According to r²SCAN, tetragonal SrPd₂O₄ in I4₁/a (remark: metallic, and in good metals electrons carry most of the heat) has a ratio of bulk modulus to shear modulus of 2.69, a compressional wave velocity of 4.98 km/s, a sound velocity vT (shear mode) of 2.48 km/s, an average elastic wave velocity vm of 2.78 km/s, a Debye temperature θD of 350 K and a minimum lattice thermal conductivity of 0.99 W/mK.

At the r2SCAN and r2SCAN+rVV10 level, tetragonal tin(IV) selenide in I4̄2d (remark: signs depend on the cell's orientation) shows a clamped-ion electro-optic coefficient r41 of -5.74 pm/V and a clamped-ion electro-optic coefficient r63 of -6.36 pm/V.

According to HSE, an Ag atom occupying a Cu lattice site in chalcopyrite copper gallium ditelluride (1 in 10) has a calculated maximum gap around the Fermi energy of 1.370 eV and a calculated energy gap between occupied and unoccupied states of 1.370 eV. Experiment gives undoped CuGaTe2 (chalcopyrite, I-42d) a band gap of 1.2 eV (300 K).

According to r2SCAN+rVV10, orthorhombic Sr₃CeS₇ in Imm2 has an energy above the ground-state hull of 3 meV atom⁻¹, a cohesive energy of 4.81 eV per atom and a ρ of 3.79 g cm⁻³.

At the r²SCAN level, rhombohedral CuZnS₂ in R3m shows a ρ of 4.41 g cm⁻³, an energy relative to competing phases of 17 meV atom⁻¹, a cohesive energy of 3.44 eV per atom and a DOS(EF) of 0.15 per eV per atom.

According to r2SCAN+rVV10, orthorhombic Rb₂NaAlAs₂ in Ibam has an E_form of -0.72 eV per atom.

At the GGA-PBEsol level, rhombohedral NaScAg₂Cl₆ in R3 (at 6 GPa) shows a mean atomic volume of 20.4 A^3/atom.

At the r²SCAN level, orthorhombic Ba₂Au₃Al in Pmm2 shows a mean atomic volume of 28.5 A^3/atom.

According to r²SCAN, trigonal SrMg₂Sb₂ in P3̄m1 has an incompressibility of 41 GPa.

At the r2SCAN+rVV10 level, the (001) surface of Bi3VO7 in P-1 shows a surface ionization potential of 6.51 eV.

At the HSE level, monoclinic TlCeS₂Cl in P2₁/m shows a calculated Eg of 1.70 eV.

At the HSE06+SOC level, free carriers (electrons) in monoclinic In₂Se₅ in Cc shows a Seebeck coefficient α for a doping density of 1e+18/cm³ at room temperature of -351 μV/K, a Seebeck coefficient α for a doping density of 1e+19/cm³ at room temperature of -168 μV/K and a Seebeck coefficient α for a doping density of 1e+20/cm³ at room temperature of -55 μV/K.